According to band alignment (HSE06, as a correction to r2SCAN), a (10-1) slab of Sc2HfO5 (C2/c, no. 15) (against: GaAs) (remark: about 0.6 eV more on a face of like energy) has a ΔEc relative to GaAs (HSE06) of 1.79 eV.